Computed values

- Pm-3m LaMg(100) on Cmcm ZrSi(010): r2SCAN+rVV10 work per unit area to separate the interface into two free surfaces 2.18 J m-2, minimum distance across the interface d_min 2.77 Å, Φ(LaMg) − Φ(ZrSi) -2.03 eV
- YBS3 in No. 14, at 600 K: DFT-r2SCAN lattice thermal conductivity (κl) along [100] 1.2 W/m·K, κL along b 1.4 W/m·K, c-axis lattice thermal conductivity 1.3 W/m·K
- LiPdCl4 in No. 14: r2SCAN+rVV10 conduction-band effective mass 11.00 m_e
- MnZr8Ge7O32 in No. 5: DFT-HSE06 (remark: the magnetic order is undecided) largest atom-resolved magnetic moment 2.48 μ_B, volume magnetization μ0M 0.07 T
- Sr2FeTaO6 in No. 14: r2SCAN+U magnetic moment per atom 0.00 μ_B/atom
- PrCd(110) [Pm-3m]/Mg2Ge(110) [Fm-3m]: r2SCAN+rVV10 with HSE06 band edges (remark: this method failed a lab check: a barrier's change between two metals on one substrate; 4f levels left out) ΦBn 0.114 eV, ΦBp 0.307 eV
- Ag3As11 in Cm, -2% biaxial strain in the (001) plane: DFT-r2SCAN lowest zone-centre optic mode frequency (negative when imaginary) 35.23 cm^-1
- TiGeSi in No. 15: DFT-r2SCAN phonon free energy Fph(50 K) 43 meV atom⁻¹, phonon free energy Fph(100 K) 41 meV atom⁻¹, phonon free energy Fph(200 K) 29 meV atom⁻¹, phonon free energy Fph(298 K) 7 meV atom⁻¹, phonon free energy Fph(600 K) -100 meV atom⁻¹, phonon free energy Fph(1000 K) -302 meV atom⁻¹
- Er2NiGe in No. 11: DFT-r2SCAN formation energy from the elements -0.76 eV/atom
- zinc sulphate in No. 82: DFT-r2SCAN energy spacing of the two uppermost valence bands 0.04 eV
- L10 NbIr(100) surface, terminated by half a plane of Ir, with Nb beneath: DFT-r2SCAN outward relaxation of surface Ir atoms relative to the slab center -0.23 Å
- Fe5Sn in No. 164, neutral tin antisite on the iron site (next to 8 Fe and 3 Sn), 36-atom cell: DFT-HSE06 (remark: doubtful) total spin magnetic moment of the cell 79.77 μ_B
- Rb3Pa3HfSe8 in No. 166: r2SCAN+rVV10 distance to the convex hull 51 meV atom⁻¹, E_coh per atom 4.97 eV/atom, crystallographic density Dx 6.20 g/cc, formation energy E_f calculated with spin–orbit coupling (SOC) -1.541 eV/atom
- AsSF in No. 11, electron trapped by its own lattice distortion: r2SCAN+rVV10 stabilisation energy of the self-trapped state 0.60 eV, energy level below the conduction band minimum 2.18 eV, strain energy of the distorted lattice 1.58 eV
- VNO in No. 14: BLYP+U V/N 9.7 Å3/atom
- Sc7Cl10 in C2/m: DFT-r2SCAN C44 20.7 GPa, C55 7.0 GPa, C66 16.1 GPa, C15 -3.5 GPa, C25 1.5 GPa, C35 -1.3 GPa